Calculated properties

compound; space group; system; functional; remark; result
iridium triarsenide; Im-3, cubic; -; r²SCAN + spin-orbit coupling; The undoped crystal's own electrons and holes change the coefficient by 10 μV/K or more up to 10¹⁸ per cm³ at 600 K and up to 10¹⁸ at 900 K, and the second set's often at heavier doping and lower temperature too. Those values hang on the gap, and on giving electrons and holes the same relaxation time. r2SCAN usually makes a gap too narrow. HSE06 gives these bands a gap of 0.78 eV; "undoped Seebeck coefficient with scattering by density of states (300 K) 629 μV/K; undoped Seebeck coefficient with scattering by density of states (600 K) 269 μV/K; undoped Seebeck coefficient with scattering by density of states (900 K) 161 μV/K"
rubidium lanthanum plutonium telluride Rb3La2PuTe6; C2/m, monoclinic; -; r²SCAN+rVV10 shifted to the HSE06 gap; -; "calculated onset above band gap 0.47 eV; onset of direct absorption at 10 per μm 3.48 eV; direct absorption at 589 nm 0.00 per μm; efficiency of an ideal solar cell 0.5 μm thick by direct absorption 9.3 %"
V3OF11; P-1, triclinic; -; r²SCAN+U+rVV10; -; "mean Bader charge (V) 2.46 e; mean Bader charge (O) -0.78 e; mean Bader charge (F) -0.60 e"
CN; Pnnm, orthorhombic; uniaxial [010] strain of -0.5%; B3LYP; -; lowest optical phonon at the zone centre (negative if imaginary) 284.8 cm⁻¹
intermetallic Y4Ir2In5; P2/m, monoclinic; -; r²SCAN; -; volume 24 Å³/atom
C18H8S6; P21/c, monoclinic; -; r²SCAN+rVV10 shifted to the HSE06 gap; -; "calculated onset above band gap 0.01 eV; onset of direct absorption at 10 per μm 2.22 eV; direct absorption at 589 nm 0.00 per μm"
intermetallic Co3Ru; P-6m2, hexagonal; -; PBEsol+DMFT at 600 K with a fixed double counting; -; magnetic ions' share of the states at the poorer edge of the gap by DMFT, taken as 0 if there is no gap or a wide band sets it 0.00 %
MnAs2Te4; C2/m, monoclinic; -; HSE; -; calculated band gap 0.9 eV
magnesium cadmium vanadium fluoride Mg3CdV4F16; Cmm2, orthorhombic; -; r²SCAN+U; -; bulk modulus 102 GPa
palladium bismuth antimonide Pd3BiSb2; Cmcm, orthorhombic; -; r²SCAN; -; "plasma frequency 5.66 eV; rms Fermi velocity 7.94 ×10⁵ m/s; resistivity times mean free path 12.9 ×10⁻¹⁶ Ω m²; lowest plasma frequency 5.47 eV; highest plasma frequency 5.91 eV; resistivity times mean free path along best axis 11.8 ×10⁻¹⁶ Ω m²"
Sr8PtSi2O14; C2, monoclinic; -; r²SCAN; signs depend on the cell's orientation; "piezoelectric stress coefficient (e14) 0.76 C/m²; piezoelectric stress coefficient (e16) 0.17 C/m²; piezoelectric stress coefficient (e21) 0.09 C/m²; piezoelectric stress coefficient (e22) -0.25 C/m²; piezoelectric stress coefficient (e23) 0.78 C/m²; piezoelectric stress coefficient (e25) 0.50 C/m²"
chlorine azide; Cmc21, orthorhombic; pressure: 4 GPa; SOGGA11-X; -; calculated smallest direct gap 5.596 eV
intermetallic ScNbZn4; F-43m, cubic; -; r²SCAN; -; "colour CIELAB (L*) 77; colour CIELAB (a*) -2; colour CIELAB (b*) 4; colour CIELAB (C*) 5"
Sr2YInTe5; Cmc21; -; r²SCAN+rVV10 shifted to the HSE06 gap; -; "calculated onset above band gap 0.06 eV; onset of direct absorption at 10 per μm 2.61 eV; direct absorption at 589 nm 3.9 per μm; efficiency of an ideal solar cell 0.5 μm thick by direct absorption 27.8 %"
Cu(100) on AlGaN2(010) [wurtzite (10-10)]; -; -; r²SCAN+rVV10; -; "shortest distance across 1.97 Å; interface dipole -0.0284 eV"
lanthanum iron silicide La2FeSi2; C2/m, monoclinic; -; r²SCAN; -; calculated band gap 0.0 eV
ZnCoTeO6; P-31c, trigonal; -; r²SCAN+U; -; "mean phonon frequency (Zn) 145 cm-1; mean phonon frequency (Co) 344 cm-1; mean phonon frequency (Te) 241 cm-1; mean phonon frequency (O) 481 cm-1"
LiGaW2O8; P2/c; N on O's site, site 4g at 0.39 0.12 0.91; r²SCAN with HSE06 band edges; further charges may be stable; emission width at 300 K (electron capture at charge 0) 0.69 eV
W3MoGe2Si6; Pm, monoclinic; uniaxial [010] strain of +3%; GGA-PBEsol; -; "density of states within about 0.4 eV of the Fermi level 0.161 states/eV per atom; energy relative to the unstrained cell 15.77 meV/atom; uniaxial stress, positive in tension 12.06 GPa"
intermetallic RuAl2; Fddd, orthorhombic; Na_Al, doped with 6.25% sodium; TASK; -; calculated gap between filled and empty levels 0.000 eV
beta-strontium aluminate; P63, hexagonal; T = 600 K; r²SCAN; -; "lattice thermal conductivity within one 100 nm grain (a) 1.3 W/(m K); lattice thermal conductivity within one 100 nm grain (b) 1.3 W/(m K); lattice thermal conductivity within one 100 nm grain (c) 1.6 W/(m K)"
RbNaAsH; P3m1, trigonal; -; GGA-PBEsol; doubtful; static permittivity 11
TaNbRuN3; Amm2; -; PET-OMAD-S (machine-learned potential); -; lowest optical phonon at the zone centre (negative if imaginary) -149.5 cm⁻¹
HfRh3 in contact with Si(110); -; -; r²SCAN with HSE06 band edges; this method failed its lab check; "electron barrier 0.55 eV; hole barrier 0.57 eV"